{"compound": "sodium rhodium fluoride NaRhF6", "space_group": "Fm-3m", "system": "substitutional oxygen impurity at the fluorine site (OF), O doping level: 4.17%", "method": "DFT-HSE06", "net spin magnetic moment per cell [μ_B]": 9, "largest atomic spin magnetic moment [μ_B]": 1.358}
{"compound": "RhCuAuIn intermetallic", "space_group": "Pmmm", "method": "DFT-r2SCAN", "C44 [GPa]": 79.1, "C55 [GPa]": 68.1, "C66 [GPa]": 92.4}